Q: What does r²SCAN give for the (10-14) facet of Ni15O16 (No. 166)?
A: The r2SCAN-calculated adsorption energy E_ads for COOH is -0.52 eV, the r2SCAN-calculated adsorption energy E_ads for HCOO is -1.27 eV and the ΔE_ad(COOH) − ΔE_ad(HCOO) from DFT with r²SCAN is 0.751 eV.